First-principles data

LiNbSe3 [R3c]; HISS+SOC; unit cell volume (hexagonal axes) 663.1 Å³; number of atoms in the cell 30; volume per atom 22.10 Å³